Simulation summary

Crystal, Space group, Functional, Result
TlFe3(SO4)2(OH)6, "R-3m, rhombohedral", r²SCAN+U, electron effective mass in the ab plane 3.5 mₑ
LiNb3O8, "Cmcm, orthorhombic", r2SCAN meta-GGA, electron mass parallel to the a-axis 0.61 mₑ; conduction-band effective mass along c 0.94 mₑ
C22H18Ag4N4O8, "P-1, triclinic", r²SCAN+rVV10, electron mass parallel to the a-axis 4.0 mₑ
CsTlUCl6, "P-31c, trigonal", r²SCAN+U, electron effective mass in the ab plane 37 mₑ; conduction-band effective mass along c 17 mₑ